DFT results

Calculations on YSnF₇ (P2₁/c) with r2SCAN yield a constant-volume heat capacity at 50 K of 37.8 J/(mol K), a constant-volume heat capacity at 100 K of 96.3 J/(mol K), a constant-volume heat capacity at 200 K of 160.2 J/(mol K), a constant-volume heat capacity at 298 K of 188.1 J/(mol K), a constant-volume heat capacity at 600 K of 213.3 J/(mol K) and a constant-volume heat capacity at 1000 K of 220.5 J/(mol K). With r2SCAN, we obtain for Zr₃Co₂Rh (Cmmm) an energy above the convex hull of 16 meV per atom, a cohesive energy (E_coh) of 5.81 eV/atom, a D(E_F) of 0.62 per eV per atom, a band-structure Sommerfeld coefficient γ_band of 8.76 mJ/(mol K²) and a mass per unit volume of 8.06 g/cc. Calculations on LaRhP (I4₁md) (-2.4% [110] uniaxial strain) with PBEsol+DMFT yield an electronic specific-heat coefficient γ of 3.759 mJ/(mol K²). Calculations on Ba4Sr12LaAsS16 (I4/m) with r2SCAN+rVV10, harmonic yield a high-to-low edge ratio of the lowest-lying vibrational band gap at the r2SCAN level (1 if no gap opens) of 1, a zero-point energy (r2SCAN) of 28.2 meV per atom and a lattice vibrational entropy (r2SCAN, T = 298 K) of 1204 J/(mol K). With r2SCAN, we obtain for Y₄AsP₂Se (P2/m) an energy above the convex hull of 0.0 meV per atom, a cohesive energy (E_coh) of 5.55 eV/atom, a D(E_F) of 0.21 per eV per atom, a band-structure Sommerfeld coefficient γ_band of 3.92 mJ/(mol K²) and a mass per unit volume of 5.03 g/cc. Calculations on glassy 55TiO₂·45HfO₂ with r2SCAN+rVV10 (remark: a learned potential made the glass) yield a phonon entropy S_ph (T = 300 K) of 2.20 k_B per atom and a phonon zero-point energy of 72.1 meV per atom. With PBEsol+DMFT, we obtain for WNiCoCu (F4̄3m) an electronic specific-heat coefficient γ of 16.972 mJ/(mol K²). Calculations on NdAuIn (P-62m) with r2SCAN (remark: 4f levels left out) yield an energy above the convex hull of 0.0 meV per atom, a D(E_F) of 0.44 per eV per atom, a band-structure Sommerfeld coefficient γ_band of 3.12 mJ/(mol K²), a mass per unit volume of 10.38 g/cc and a formation energy with SOC of -0.857 eV/atom. With r2SCAN, we obtain for CuMnO₃F (Imma) an energy above the convex hull of 105 meV per atom, a cohesive energy (E_coh) of 4.25 eV/atom, a D(E_F) of 0.08 per eV per atom, a band-structure Sommerfeld coefficient γ_band of 1.08 mJ/(mol K²) and a mass per unit volume of 5.41 g/cc. Calculations on La2AgAl7 (P4mm) with r2SCAN yield an energy above the convex hull of 0.0 meV per atom, a cohesive energy (E_coh) of 4.02 eV/atom, a D(E_F) of 0.24 per eV per atom, a band-structure Sommerfeld coefficient γ_band of 5.6 mJ/(mol K²) and a mass per unit volume of 4.51 g/cc. Calculations on PtPd₂Te₃Se₃ (R3) with PBEsol+DMFT yield an electronic specific-heat coefficient γ of 9.432 mJ/(mol K²). Calculations on AuZn₂Sn₄ (R3̄m) with r2SCAN yield an energy above the convex hull of 121 meV per atom, a cohesive energy (E_coh) of 2.74 eV/atom, a D(E_F) of 0.28 per eV per atom, a band-structure Sommerfeld coefficient γ_band of 4.62 mJ/(mol K²), a mass per unit volume of 8.11 g/cc and a formation energy with SOC of 0.033 eV/atom. With r2SCAN, harmonic, we obtain for Ca₂Ga₂S₅ (Pbca) a high-to-low edge ratio of the lowest-lying vibrational band gap at the r2SCAN level (1 if no gap opens) of 1.06, a zero-point energy (r2SCAN) of 38.7 meV per atom and a lattice vibrational entropy (r2SCAN, T = 298 K) of 268.2 J/(mol K). With PET-OMAD-S (machine-learned potential), we obtain for PdSn₂ (Fm3̄m) a mean coefficient of linear thermal expansion at T = 300 K of 13.83 ppm/K, a Grüneisen coefficient at a temperature of 300 K of 1.999, a molar heat capacity at constant pressure and 300 K of 74.82 J/(mol K) and an absolute entropy at 298.15 K of 131.43 J/(mol K). With r2SCAN, we obtain for NaPd4P2 (Cmmm) an energy above the convex hull of 0.0 meV per atom, a cohesive energy (E_coh) of 4.01 eV/atom, a D(E_F) of 0.34 per eV per atom, a band-structure Sommerfeld coefficient γ_band of 5.60 mJ/(mol K²) and a mass per unit volume of 7.72 g/cc. With PBEsol+DMFT, we obtain for Fe₃Ge (Pm3̄m) an electronic specific-heat coefficient γ of 110.56 mJ/(mol K²). Calculations on MoNi3P2 (Pmc21) with r2SCAN yield an energy above the convex hull of 0.0 meV per atom, a cohesive energy (E_coh) of 4.95 eV/atom, a D(E_F) of 0.40 per eV per atom, a band-structure Sommerfeld coefficient γ_band of 5.58 mJ/(mol K²) and a mass per unit volume of 7.99 g/cc. With r2SCAN+rVV10, we obtain for glassy 44.9Ta₂O₅·39.1ZrO₂·8.7SiO₂·7.2BaO (remark: a learned potential made the glass) a phonon entropy S_ph (T = 300 K) of 2.43 k_B per atom and a phonon zero-point energy of 71.7 meV per atom. Calculations on Ca2Ir4ZnGe3 (P-4m2) with r2SCAN yield an energy above the convex hull of 0.0 meV per atom, a cohesive energy (E_coh) of 5.25 eV/atom, a D(E_F) of 0.33 per eV per atom, a band-structure Sommerfeld coefficient γ_band of 7.8 mJ/(mol K²), a mass per unit volume of 10.54 g/cc and a formation energy with SOC of -0.646 eV/atom. With r2SCAN, we obtain for LiSrPd (P4/nmm) an energy above the convex hull of 0.0 meV per atom, a cohesive energy (E_coh) of 2.92 eV/atom, a D(E_F) of 0.39 per eV per atom, a band-structure Sommerfeld coefficient γ_band of 2.73 mJ/(mol K²) and a mass per unit volume of 4.70 g/cc. With r2SCAN, we obtain for Sc2Ir5InB2 (P4/mbm) an energy above the convex hull of 0.0 meV per atom, a cohesive energy (E_coh) of 6.66 eV/atom, a D(E_F) of 0.14 per eV per atom, a band-structure Sommerfeld coefficient γ_band of 3.4 mJ/(mol K²), a mass per unit volume of 14.04 g/cc and a formation energy with SOC of -0.794 eV/atom. Calculations on a VCo₃Ni₃(0001) slab (P6₃/m) (film thickness 10.0 Å) with PBEsol+DMFT yield an electronic specific-heat coefficient γ of 91.21 mJ/(mol K²). With PBEsol+DMFT, we obtain for CoNiCuAl₂ (P3m1) (under 3 GPa) an electronic specific-heat coefficient γ of 9.080 mJ/(mol K²). Calculations on a HfIrCoIn(1 1 0) slab (F4̄3m) (film thickness 9.0 Å) with PBEsol+DMFT yield an electronic specific-heat coefficient γ of 8.040 mJ/(mol K²).